Simulation summary

Q: What does PBEsol give for Ni6TiGe4 (No. 187)?
A: The volume of the unit cell (11 atoms) is 138.7 Å³.